DFT results

Q: What does r²SCAN give for Ba<sub>2</sub>Pd<sub>6</sub>PtP in C2/m, #12?
A: The E<sub>form</sub> is -0.63 eV atom⁻¹.

Task: estimate the r²SCAN result for NiSbO<sub>4</sub> in I4<sub>1</sub>md, #109.
Answer: E<sub>form</sub> -1.33 eV atom⁻¹

Q: What does r²SCAN give for Sr3Pt4Ga4 in I-43m?
A: The E<sub>form</sub> is -0.91 eV atom⁻¹.

Task: estimate the GGA-PBEsol result for SrLuCuSe<sub>2</sub>S in Cmc2<sub>1</sub>, #36.
Answer: E<sub>form</sub> -1.59 eV atom⁻¹